Calculated properties

Within r2SCAN+rVV10 with HSE06 band edges, Fm-3m CaF2(111) on R-3c TeO3(0001), fit 2 is found to have a VBM of CaF₂ relative to TeO₃ of 1.13 eV and a CBM of CaF₂ relative to TeO₃ of 7.47 eV.

In2TeN (space group P4/mmm) was studied in WC (remark: doubtful: it includes the strain energy of another functional's geometry), where its ΔH_mix relative to InTe (Fm3̄m) and InN (Fm3̄m) equals 781.5 meV atom⁻¹.

Within DFT (r2SCAN), scheelite-type dysprosium orthoniobate is found to have a Froehlich coupling parameter of the electron polaron of 5.75 and an average ħω_LO of 64 meV.

Within DFT (r2SCAN), Mn₁₀Ge₃Si₃ (space group P6̄2m, No. 189) is found to have a C11 of 254 GPa, a C12 of 119 GPa, a C13 of 33.3 GPa, a C33 of 290 GPa and a C44 of 63.9 GPa.

TiVO3 (space group R3c) was studied in HSE06, on the structure from r2SCAN+U, of the electrons alone, at long wavelengths, where its n_HSE06 equals 3.076 and its Δn (HSE06) equals 0.061.

Cs₃Cu₂Br₅ (space group Pnma, No. 62) was studied in r2SCAN+rVV10, where its maximum phonon frequency equals 238 1/cm, its average phonon frequency equals 83 1/cm, its equivalent Debye temperature for the first phonon frequency moment equals 159 K, its largest gap in the phonon spectrum equals 56 1/cm, its zero-point vibrational energy (ZPVE) equals 15.5 meV atom⁻¹ and its specific heat capacity at constant volume c_V (T = 298 K) equals 0.264 kJ/(kg K).

Within DFT (r2SCAN), MnFe₇Pt₃Ni₃ (space group P4mm, No. 99) (remark: doubtful: the cell is unstable against strain in DFT) is found to have a polycrystalline shear modulus in the Voigt-Reuss-Hill approximation of 80.58 GPa, an E_VRH of 211.2 GPa, a single-crystal elastic constant C11 of 330.3 GPa, a single-crystal elastic constant C12 of 81.90 GPa, a single-crystal elastic constant C13 of 149.6 GPa and a single-crystal elastic constant C33 of 252.7 GPa.

Within PET-OMAD-S (machine-learned potential), Ga2F3 (space group C2/m) (at 8 GPa) is found to have an average volume per atom of 12.5 Å^3/atom.

AgCu(SeO₄)₂ (space group P1̄, No. 2) was studied in DFT (r2SCAN), where its C11 equals 95.6 GPa, its C12 equals 41.6 GPa, its C13 equals 35.5 GPa, its C22 equals 97.3 GPa, its C23 equals 47.7 GPa and its C33 equals 68.6 GPa.

Within HSE06 + SOC, free carriers (electrons) in SbAsTeSe₂ (space group R3m, No. 160) is found to have a thermopower S with 1e+18 carriers/cm³ at 300 K of -229 uV/K, a thermopower S with 1e+19 carriers/cm³ at 300 K of -94 uV/K and a thermopower S with 1e+20 carriers/cm³ at 300 K of -58 uV/K.

A N-for-O substitution in La₄Zr₃O₁₂ (space group P1, No. 1) (1a (0.66, 0.49, 0.18)) was studied in r2SCAN with HSE06 band edges, where its ZPL position for electron capture by a center of charge 0 equals 3.52 eV, its Franck–Condon shift for electron capture at charge 0 equals 1.27 eV, its average vibrational quantum for electron capture by a centre of charge 0 equals 51 meV, its lower bound on the Huang–Rhys factor S for electron capture in charge state 0 equals 25.1 and its emission maximum assuming radiative electron capture by a center of charge 0 equals 2.25 eV.

Ba2Mn5Ge4 (space group C2/m) was studied in DFT (r2SCAN), where its number of electrons in occupied 5p states per Ba atom equals 6.0, its centre of gravity of the occupied Ba 5p states with respect to the Fermi energy equals -13.73 eV, its number of electrons in occupied 3d states per Mn atom equals 5.6, its centre of gravity of the occupied Mn 3d states with respect to the Fermi energy equals -3.11 eV, its number of electrons in occupied 4s states per Ge atom equals 1.6 and its centre of gravity of the occupied Ge 4s states with respect to the Fermi energy equals -8.45 eV.

Within DFT (r2SCAN), MgPd₂Zn₂Ga₂ (space group R3̄m, No. 166) is found to have a modulus of rigidity (G) of 38.2 GPa, an E of 102 GPa, a Poisson's ratio σ of 0.34, a calculated density of 7.68 g/cm³, a bulk modulus of 99.7 GPa and an elastic anisotropy index Aᵁ of 1.2.

Zr₃Zn₂In (space group P4/mmm, No. 123) was studied in DFT (r2SCAN), where its lightness in the CIE L*a*b* color space equals 76, its redness (a*) equals 1, its b* value equals 0.00 and its C*_ab equals 1.

Within DFT (r2SCAN), MgPd6As2 (space group C2/m) is found to have a free-carrier plasma energy without interband screening of 4.29 eV, a lowest of the three principal unscreened plasma energies of 3.41 eV, a localised surface plasmon Q factor (−ε_1/ε_2) for 633 nm light of 0.31, a solar absorptance at zero transmittance of 39 %, a light transmittance τ_v of a 10 nm layer of 34 % and a spectral width of the hyperbolic regime of 0.00 eV.

C₄H₃N₃ (space group Pc, No. 7) was studied in DD-r2SCANH, where its calculated lowest direct bandgap equals 7.498 eV.

Mn₂Co₃Ga (space group Cmmm, No. 65) was studied in DFT (r2SCAN), where its calculated E_g equals 0.00 eV.

CdIrF₆ (space group R3̄, No. 148) (in the HgIrF₆ lattice) was studied in r2SCAN+D3(BJ), where its largest local spin magnetic moment μ_spin equals 0.603 Bohr magnetons.

Within DFT (r2SCAN), Zr₆Co₅Cu (space group Immm, No. 71) is found to have an average volume per atom of 16.7 Å^3/atom.

Within HSE06 + SOC, lanthanum aluminum germanide (space group I4₁md, No. 109) is found to have an intrinsic S_aa(300 K) of -15 uV/K, an intrinsic S_aa(600 K) of -2 uV/K, an intrinsic S_aa(900 K) of 3 uV/K, an intrinsic Seebeck coefficient along the c axis at 300 K of 10 uV/K, an intrinsic Seebeck coefficient along the c axis at 600 K of 22 uV/K and an intrinsic Seebeck coefficient along the c axis at 900 K of 17 uV/K.

Ir₃Cd₇ (space group Im3̄m, No. 229) ((111) biaxial strain, ε_∥ = -1.5%, ε_⊥ = 0) was studied in DFT (PBEsol), where its calculated E_g equals 0.00 eV.

Within r2SCAN+rVV10, ErAgTe2 (space group P-421m) (remark: 4f levels left out) is found to have a calculated E_g of 1.05 eV.

a EuSi₂/SiGe(110) Schottky junction was studied in DFT (r2SCAN), where its specific interfacial energy equals 1.06 J/m².

YVRh₂Bi₂ (space group Pmn2₁, No. 31) was studied in r2SCAN shifted to the HSE06 gap, where its static refractive index n(0) equals 4.49, its clamped-ion dielectric permittivity ε(∞) equals 20.2, its refractive index n (λ = 589 nm) equals 5.34, its long-wavelength birefringence equals 0.043, its Δn(589 nm) equals 0.559 and its absorption threshold for vertical transitions at α = 1 μm⁻¹ equals 1.41 eV.

Within hybrid DFT (HSE06), La₂TaN₃ (space group C2/c, No. 15) is found to have a calculated E_g of 0.00 eV.

TiNbAu₄ (space group P4/mmm, No. 123) was studied in DFT (r2SCAN), where its bare plasma frequency ω_pl equals 6.29 eV, its √⟨v_F²⟩ equals 6.30 ×10⁵ m/s, its product of electrical resistivity ρ and carrier mean free path λ equals 8.64 ×10⁻¹⁶ Ω m², its minimum plasma energy ħω_p equals 5.04 eV, its Drude plasma energy (maximum over directions) equals 6.83 eV and its ρλ product along the best axis equals 7.47 ×10⁻¹⁶ Ω m².

V₄CP₂ (space group P6̄2m, No. 189) was studied in DFT (r2SCAN), where its orbital-resolved DOS at E_F for V 3d (eV⁻¹ per V atom) equals 1.09, its orbital-resolved DOS at E_F for C 2p (eV⁻¹ per C atom) equals 0.084 and its orbital-resolved DOS at E_F for P 3p (eV⁻¹ per P atom) equals 0.078.

LaYPTe (space group R3m, No. 160) was studied in r2SCAN+rVV10, where its average QTAIM charge of La equals 1.56 e, its average QTAIM charge of Y equals 1.74 e, its average QTAIM charge of P equals -1.98 e and its average QTAIM charge of Te equals -1.32 e.

Bi₂O₂Se(101) on MgI₂(0001) was studied in r2SCAN+rVV10 with HSE06 band edges, where its VBM of Bi₂O₂Se relative to MgI₂ equals 2.03 eV and its CBM of Bi₂O₂Se relative to MgI₂ equals -1.16 eV.

TiW (space group Pmma, No. 51) was studied in DFT (r2SCAN), where its modulus of rigidity (G) equals 59.4 GPa, its E equals 161 GPa, its Poisson's ratio σ equals 0.35, its calculated density equals 11.8 g/cm³, its bulk modulus equals 182 GPa and its elastic anisotropy index Aᵁ equals 0.17.

BaLuO₆Br (space group P312, No. 149) was studied in r2SCAN+D3(BJ)-ATM, where its lowest Γ-point phonon frequency excluding acoustic modes (imaginary reported as negative) equals 28.43 1/cm, its mean high-frequency relative permittivity equals 3.571 and its isotropically averaged refractive index n(λ → ∞) equals 1.890.

Within DFT (r2SCAN), MgHgS₂ (space group P4̄m2, No. 115) is found to have a vibrational Helmholtz energy A_vib at 50 K of 35 meV atom⁻¹, a vibrational Helmholtz energy A_vib at 100 K of 30 meV atom⁻¹, a vibrational Helmholtz energy A_vib at 200 K of 9 meV atom⁻¹, a vibrational Helmholtz energy A_vib at 298 K of -22 meV atom⁻¹, a vibrational Helmholtz energy A_vib at 600 K of -159 meV atom⁻¹ and a vibrational Helmholtz energy A_vib at 1000 K of -400 meV atom⁻¹.